crystal; symmetry; functional; molar heat capacity Cp at 300 K using the PBEsol functional [J/(mol K)]
CaZn2Si2; I4/mmm; PBEsol, quasi-harmonic to first order, at constant pressure; 118.0